Calculated properties

Crystal & Space group & Theory & Average partial charge on scandium by Bader partitioning [e] & Average partial charge on magnesium by Bader partitioning [e] & Average partial charge on zinc by Bader partitioning [e] \\
\hline
ScMgZn & P6$_{3}$/mmc, no. 194 & r2SCAN & 1.34 & 1.36 & -2.70 \\